rhombohedral In2Al3As2Sb3 in R3m by r2SCAN => volume of the unit cell (hexagonal axes) 870.0 Å³, number of formula units Z 3